Pd4Ag3Bi2 (space group P-3m1) by r²SCAN → total DOS at the Fermi energy calculated with SOC 0.36 per eV per atom
Sc3CoGa (space group Fmmm) by r²SCAN → Ga quadrupolar coupling constant CQ (absolute value) 11.4 MHz, highest-frequency Ga NQR line 5.77 MHz
KCaVO4 (space group No. 2), spin-paired calculation by HSE → formation energy per atom -2.67 eV atom⁻¹
C40 tantalum disilicide (space group No. 180) by r²SCAN → total DOS at the Fermi energy calculated with SOC 0.31 per eV per atom, cohesive energy with SOC 6.06 eV atom⁻¹
Y2Ir3Al9 (space group No. 63) by r²SCAN → Y 4d projected DOS at the Fermi level (states/eV per Y atom) 0.60, Ir 5d projected DOS at the Fermi level (states/eV per Ir atom) 0.28, Al 3p projected DOS at the Fermi level (states/eV per Al atom) 0.20
Zr3CdO(131) surface (space group No. 63) by r²SCAN → γ_surf 1.70 J/m²
WOI2Br(110) surface (space group No. 136) by r²SCAN → γ_surf 0.04 J/m²
Er3CuSnS7 (space group No. 173), point defect V_S, crystallographic site 6c, frac. coords. [0.08, 0.56, 0.25] by r2SCAN with HSE06 band edges (remark: further charges may be stable; 4f levels left out) → transition level (+2/0) above Ev 0.74 eV, transition level (+2/0) below Ec 1.74 eV
Bi2Te3-type indium sesquitelluride by r2SCAN with spin-orbit coupling → E_inv (r2SCAN, negative for inverted bands) -0.47 eV
RhPdZnAl (space group No. 99) by r²SCAN → unscreened intraband plasma energy 5.54 eV, smallest principal value of unscreened ħω_p 4.75 eV, lowest plasmon energy ħω_pl 18.67 eV, localised surface plasmon Q factor (−ε1/ε2) for 633 nm light 0.21, solar absorptivity of the opaque material 41 %, light transmittance τv of a 10 nm layer 33 %
2H-cadmium diiodide, sheet, number of layers: 3 by r2SCAN+rVV10 → cleaving energy 0.20 J/m²
BaIr2B2 (space group No. 139) by DFT-LDA → volume 16.9 Å³/atom
HoMo3B7 (space group No. 62) by r²SCAN → 5d orbital population per Ho atom (occupied states) 2.1, normalized first moment of the occupied Ho 5d projected density of states about EF -3.75 eV, 4d orbital population per Mo atom (occupied states) 5.1, normalized first moment of the occupied Mo 4d projected density of states about EF -3.83 eV, 2p orbital population per B atom (occupied states) 2.4, normalized first moment of the occupied B 2p projected density of states about EF -5.51 eV
Na2TiOS2 (space group P21/c), holes by HSE06 + SOC → thermoelectric power at 600 K and a carrier density of 1e+18 cm⁻³ 775 μV K⁻¹, thermoelectric power at 600 K and a carrier density of 1e+19 cm⁻³ 577 μV K⁻¹, thermoelectric power at 600 K and a carrier density of 1e+20 cm⁻³ 379 μV K⁻¹, thermoelectric power at 600 K and a carrier density of 1e+21 cm⁻³ 188 μV K⁻¹
ZrTa2 (space group Fd-3m), neutral Ta-on-Zr antisite, 24-atom cell, Zr-rich by PET-OMat-S (machine-learned potential) → E_form 0.19 eV
Cd2ZnSe2S (space group No. 36), point defect V_Zn, optimal growth conditions for forming the defect by r2SCAN+rVV10 with HSE06 band edges (remark: further charges may be stable) → ΔHf (EF = E_VBM + Eg/2) 1.56 eV